## Sr2CuAs2O8 in C2/m
r²SCAN+U results
cell volume: 332.5 Å³
number of formula units Z: 2

## MgZr2P3Cl in P4/mmm
MACE-MPA-0 (machine-learned potential) results
conventional cell volume (Z = 1): 142.6 Å³
volume per atom: 20.36 Å³

## TiCoAl2 in P4/mmm
PBE results
volume of the unit cell: 55.52 Å³
number of atoms in the cell: 4
volume per atom: 13.88 Å³

## NbMnAuSnSi in P2_1/m
r2SCAN results
unit cell volume: 719.2 Å³
number of atoms in the cell: 40

## LuMg3Pt3Sn2 in Amm2
PBE results
conventional cell volume: 722.5 Å³
number of atoms in the cell: 36
volume per atom: 20.07 Å³

## Mg4TeS3 in Cm
PET-MAD-S 1.6 (machine-learned potential) results
conventional cell volume: 402.5 Å³
number of atoms in the cell: 16

## calcium nitride hydride in Fd-3m
HSE06 results
unit cell volume (Z = 16): 1027 Å³

## Mg4Sc4ZnCu in Cmmm
PET-MAD-S 1.6 (machine-learned potential) results
unit-cell volume: 419.8 Å³
number of formula units Z: 2

## wurtzite AlSb in P63mc
PBEsol results
remark: doubtful
cell volume (4 atoms): 117.3 Å³

## LuGaSn2 in P4/nmm
PBEsol results
unit cell volume (Z = 2): 177.8 Å³

## RuIrNi2Si8 in P4/mmm
PET-OMat-S (machine-learned potential) results
conventional cell volume (12 atoms): 172.3 Å³

## GeSiS4 in I-4
PBEsol results
unit cell volume: 270.8 Å³
number of atoms in the cell: 12

## BaRh3Zn2 in P6/mmm
LDA results
unit cell volume (6 atoms): 103.0 Å³
volume per atom: 17.16 Å³

## La2Ti2GeO9 in C2/m
r2SCAN results
volume of the unit cell: 718.9 Å³
number of atoms in the cell: 56
volume per atom: 12.84 Å³

## LaAl2Ge2 in P-3m1
PET-OMat-S (machine-learned potential) results
volume of the unit cell: 113.8 Å³
number of atoms in the cell: 5

## 2H-WSe2 in P63/mmc
rev-vdW-DF2 results
unit cell volume (Z = 2): 125.8 Å³

## cubic perovskite potassium niobium oxide
PBE results
cell volume: 64.93 Å³
number of formula units Z: 1
volume per atom: 12.99 Å³

## Ag3Pd3Sn2 in P-6m2
MACE-MPA-0 (machine-learned potential) results
unit cell volume: 142.5 Å³
number of formula units Z: 1
volume per atom: 17.82 Å³

## CaLaCoAlO6 in R3
r²SCAN+U results
unit-cell volume (hexagonal axes, 30 atoms): 315.6 Å³
volume per atom: 10.52 Å³

## Hf2TcIr in P4/mmm
r2SCAN results
volume of the conventional unit cell (Z = 1): 68.80 Å³
volume per atom: 17.20 Å³

## SrCaCdP2 in Cmc2_1
HSEsol results
unit-cell volume (20 atoms): 485.8 Å³

## KSbS2 in C2/c
BEEF-vdW results
cell volume (Z = 4): 504.4 Å³

## K15Pb2 in I4/mmm
r2SCAN results
unit-cell volume (Z = 2): 2258 Å³
volume per atom: 66.42 Å³

## ThMnNi4 in Cmmm
r2SCAN results
unit cell volume (Z = 2): 173.5 Å³